First-principles data

monoclinic Na2AuF8 (C2/m) | r²SCAN | electron effective mass m_n* (density of states) 7.8 mₑ | CB effective density of states at 300 K 5.5e+20 per cm³ | CB1–CB2 separation within the CBM spin channel 0.12 eV | separation between E_c↑ and E_c↓ 0.00 eV | hole DOS mass m_dh 15 mₑ | effective density of states for holes at T = 300 K 1.4e+21 per cm³
hexagonal Sc3PdGa3Si2 (P-62m) | r²SCAN | average interband contribution to Im(ε) in the 800–2500 nm range 24
monoclinic BaGeSiS4 (P21/m), T = 300 K | r2SCAN+rVV10 | lattice thermal conductivity (κ_l) along [100] 1.7 W/(m·K) | κ_lat (b axis) 2.7 W/(m·K) | lattice thermal conductivity κ_l in the c direction 1.3 W/(m·K)
monoclinic ScPaVO6 (C2) | r²SCAN | electron effective mass at 2° from the c axis 11 mₑ | conduction-band effective mass 2° off the bc-plane normal 24 mₑ | conduction-band effective mass along b 24 mₑ
cubic NiInCr4S8 (F-43m), T = 600 K | r²SCAN | lattice thermal conductivity (k_L) 5.1 W/(m·K) | isotopically pure lattice thermal conductivity 5.1 W/(m·K) | lattice contribution to the thermal conductivity with 100 nm grains 3.3 W/(m·K) | lattice thermal diffusivity 2.3 mm²/s | constant-volume heat capacity 2.22 MJ/(m³ K) | anharmonic phonon linewidth as a percentage of phonon frequency (weighted by heat capacity) 1.7
rhombohedral In3GaAs3Sb (R3m) | GGA-PBEsol | ΔE_f -0.18 eV per atom
monoclinic B4C (Cm) | AM05 | bulk modulus K 244 GPa; vs observed: B4C (R-3m): bulk modulus 255 GPa
tetragonal LuSc2ZnN (P4/mmm) | LDA (VWN) | electronic density of states near the Fermi level (within about 0.2 eV) 0.901 states/eV per atom
tetragonal Rb3TcH8 (I-42m) | r²SCAN | C11 48.9 GPa | C12 9.7 GPa | C13 16.6 GPa | C33 36.3 GPa | C44 12.4 GPa | C66 6.7 GPa
monoclinic ZrSiP2 (Pm) | r²SCAN | density of states at the Fermi level 0.013 per eV per atom
NbMo7 (P4/mmm), at 5 GPa | MS0 | mean atomic volume 15.5 Å3/atom
MnFe2Si (Fm-3m), -0.8% biaxial strain in the (110) plane | HSE06 (remark: doubtful) | lowest Γ-point phonon frequency excluding acoustic modes (imaginary reported as negative) -745.5 cm^-1
tetragonal Sc3ZnAl2 (P4/mmm) | MACE-MPA-0 (machine-learned potential) | lowest Γ-point phonon frequency excluding acoustic modes (imaginary reported as negative) 115.3 cm^-1
monoclinic MnH2Cl4 (C2/m) | r2SCAN+U+rVV10 shifted to the HSE06 gap | n(0) 1.73 | optical permittivity ε_opt 3.01 | refractive index at 589 nm 1.76 | birefringence in the long-wavelength limit 0.195 | birefringence Δn at 589 nm 0.209 | ν_d 42
ZrTi3Ni12 (P4/mmm) | r²SCAN | mean atoms-in-molecules (AIM) charge on Zr 1.57 e | mean atoms-in-molecules (AIM) charge on Ti 1.47 e | mean atoms-in-molecules (AIM) charge on Ni -0.50 e
orthorhombic CaLaNiGa (Amm2) | r²SCAN | mean atomic volume 24.7 Å3/atom